First-principles data

r2SCAN predicts that Ta2Zn4N in No. 166 has a mean atomic volume of 14 A^3/atom. r2SCAN+rVV10 gives BaAg2BiAs in No. 129 an unscreened free-electron (Drude) plasma energy of 4.39 eV, a minimum Drude plasma frequency over polarization directions of 1.11 eV, a lowest plasmon excitation energy of 11.51 eV, a solar absorptance of an opaque sample of 50 %, a visible transmittance T_vis at a film thickness of 10 nm of 34 % and a bandwidth of hyperbolic dispersion of 0.73 eV. LDA gives MgLa2SnO6 in No. 148 a mean atomic volume of 12 A^3/atom. r2SCAN predicts that DyScO2Se in P21/m has an energy separation between the two highest valence bands of 0.28 eV. HSE06 gives RaMg2Se3 in No. 71 a mean atomic volume of 27 A^3/atom. r2SCAN predicts that Pd5HgAs in P4/mmm has an electron–phonon coupling constant λ of 0.20, a Σλ_ν/λ for the three lowest phonon branches (ν = 1–3) of 27 %, a superconducting transition temperature of 0.00 K, a superconducting Tc from anisotropic theory of 0.00 K, an electronic specific heat coefficient γ including electron-phonon enhancement of 7.1 mJ/(K² mol of formula units) and a density of states at the Fermi level for both spins of 0.36 per eV per atom. rVV10 predicts that C10H6Cl6N2O2 in No. 2 has a mean atomic volume of 13 A^3/atom. r2SCAN gives Cu3TaTeS3 in No. 160 (temperature: 300 K) a 50% thermal conductivity accumulation frequency of 41 cm⁻¹ and a 90% thermal conductivity accumulation frequency of 61 cm⁻¹. PBEsol gives CuZnAs in No. 186 (+0.8% (11-20) biaxial strain) (remark: without LO-TO splitting) a highest-frequency Γ mode without LO–TO splitting of 232 cm⁻¹. r2SCAN+rVV10 predicts that RbYGeSe3 in No. 11 has an average Bader volume of Rb of 28.1 Å^3, an average Bader volume of Y of 15.0 Å^3, an average Bader volume of Ge of 19.5 Å^3 and an average Bader volume of Se of 37.8 Å^3. r2SCAN gives Ca2ScSbO6 in No. 14 a wavenumber of the most intense infrared band of 617 cm⁻¹, an integrated intensity of the strongest infrared absorption band of 818 km/mol, a total integrated IR intensity of 8974 km/mol and a max. polar LO freq. of 752 cm⁻¹. GW (G₀W₀@r2SCAN) predicts that Mg2CdZn2Se5 in No. 160 has a computed band-gap energy of 2.4 eV. SCAN+rVV10 gives Hf2AlC in No. 166 a density of states N(E) averaged over approximately E_F ± 0.2 eV of 0.242 states/eV per atom and a mean magnitude of the group velocity on the Fermi surface of 6.389 10⁵ m/s. HSE06+D3 predicts that Zr2PtS6 in P-3m1 has a computed band-gap energy of 1.3 eV. r2SCAN gives BaLaIn6 in No. 25 a La quadrupolar coupling constant C_Q (absolute value) of 12.5 MHz and a position of the highest-frequency peak in the lanthanum NQR spectrum of 2.63 MHz. r2SCAN+rVV10 predicts that a neutral missing Zn atom in AgZn2AlTe4 in No. 121 (zinc-rich environment) has a defect formation energy of 2.3 eV.